r2SCAN gives Ga₂Hf₂Pt [P4/mbm] an energy above the convex hull of 28 meV atom⁻¹, an energy of cohesion of 5.66 eV atom⁻¹, a total DOS at the Fermi energy of 0.31 per eV per atom, a bare Sommerfeld coefficient of 3.65 mJ/(mol K²), a density ρ of 13.24 g cm⁻³ and a ΔHf (incl. SOC) of -0.838 eV atom⁻¹.
r2SCAN gives Ge₂Pd₈Pt [C2/m] an energy above the convex hull of 35 meV atom⁻¹, an energy of cohesion of 4.50 eV atom⁻¹, a total DOS at the Fermi energy of 0.53 per eV per atom, a bare Sommerfeld coefficient of 13.8 mJ/(mol K²), a density ρ of 11.98 g cm⁻³ and a ΔHf (incl. SOC) of -0.294 eV atom⁻¹.
r2SCAN+rVV10 gives amorphous Si40Al30P30 oxide (remark: a learned potential made the glass) a vibrational entropy at 300 K of 1.73 k_B per atom and a vibrational zero-point energy of 103 meV atom⁻¹.
r2SCAN predicts that Cu₆Sn₅ alloyed with Al at 2 of 10 Sn positions has a (V_compound − V_elements)/V_elements of -4.57 %, an enthalpy of formation from the elements of -0.0567 eV/atom and a decomposition energy (compound minus competing phases) of 0.047 eV/atom.
r2SCAN gives Ag₅Cu₂Zn₄ [C2/m] an energy above the convex hull of 66 meV atom⁻¹, an energy of cohesion of 2.55 eV atom⁻¹, a total DOS at the Fermi energy of 0.26 per eV per atom, a bare Sommerfeld coefficient of 6.8 mJ/(mol K²) and a density ρ of 9.34 g cm⁻³.
r2SCAN gives AgRh₄Y [F4̄3m] an energy above the convex hull of 81 meV atom⁻¹, an energy of cohesion of 5.11 eV atom⁻¹, a total DOS at the Fermi energy of 1.09 per eV per atom, a bare Sommerfeld coefficient of 15.36 mJ/(mol K²) and a density ρ of 10.1 g cm⁻³.
r2SCAN gives Ca2Rh3IrSi4 [P-4m2] an energy above the convex hull of 82 meV atom⁻¹, an energy of cohesion of 5.59 eV atom⁻¹, a total DOS at the Fermi energy of 0.43 per eV per atom, a bare Sommerfeld coefficient of 10.2 mJ/(mol K²), a density ρ of 6.92 g cm⁻³ and a ΔHf (incl. SOC) of -0.954 eV atom⁻¹.
PBEsol+DMFT gives InMgNiPt [P4/mmm] an electronic specific heat coefficient of 4.100 mJ/(mol K²).
r2SCAN predicts that magnesium nitride (Mg3N2) [Ia3̄] has a volume V at room temperature of 12.42 Å³ per atom, a ρ(300 K) of 2.70 g cm⁻³, a static bulk modulus of 119 GPa, a bulk modulus (0 K) of 115 GPa, a bulk modulus (300 K) of 114 GPa and a constant-pressure heat capacity at room temperature of 94.0 J/(mol K). As measured, it has a density of 2.712 g/cm³ (Mn2O3 type) and a heat capacity of 104.6 J/(mol K) (298 K).
PBEsol+DMFT gives CaFeSn₂ [Cmcm] an electronic specific heat coefficient of 43.00 mJ/(mol K²).
PBEsol+DMFT gives a (1 0 0)-oriented Co₄Pt₃ surface [I4/mmm] (4.0 Å thick layer) an electronic specific heat coefficient of 249.27 mJ/(mol K²).
r2SCAN predicts that CuLaPd₂ [R3̄m] has an energy above the convex hull of 75 meV atom⁻¹, an energy of cohesion of 4.60 eV atom⁻¹, a total DOS at the Fermi energy of 0.44 per eV per atom, a bare Sommerfeld coefficient of 4.12 mJ/(mol K²) and a density ρ of 8.67 g cm⁻³.
r2SCAN+rVV10 gives yellow thallium iodide (TlI) an entropy of lattice vibrations at 50 K of 40.0 J/(mol K), an entropy of lattice vibrations at 100 K of 71.2 J/(mol K), an entropy of lattice vibrations at 200 K of 104.8 J/(mol K), an entropy of lattice vibrations at 298 K of 124.6 J/(mol K), an entropy of lattice vibrations at 600 K of 159.4 J/(mol K) and an entropy of lattice vibrations at 1000 K of 184.8 J/(mol K). As measured, it has a standard entropy of 127.86 J/(mol K) (298 K).
r2SCAN gives Ti2Nb5Mo4 [C2/m] an energy above the convex hull of 31 meV atom⁻¹, an energy of cohesion of 5.90 eV atom⁻¹, a total DOS at the Fermi energy of 1.08 per eV per atom, a bare Sommerfeld coefficient of 28.2 mJ/(mol K²) and a density ρ of 8.49 g cm⁻³.
r2SCAN gives HfNi₂Pt [P4/mmm] an energy above the convex hull of 7 meV atom⁻¹, an energy of cohesion of 6.08 eV atom⁻¹, a total DOS at the Fermi energy of 0.18 per eV per atom, a bare Sommerfeld coefficient of 1.68 mJ/(mol K²), a density ρ of 14.73 g cm⁻³ and a ΔHf (incl. SOC) of -0.741 eV atom⁻¹.
r2SCAN predicts that YRhB4 [Pbam] has a constant-volume heat capacity at 50 K of 9.0 J/(mol K), a constant-volume heat capacity at 100 K of 33.6 J/(mol K), a constant-volume heat capacity at 200 K of 73.8 J/(mol K), a constant-volume heat capacity at 298 K of 100.8 J/(mol K), a constant-volume heat capacity at 600 K of 133.2 J/(mol K) and a constant-volume heat capacity at 1000 K of 143.4 J/(mol K).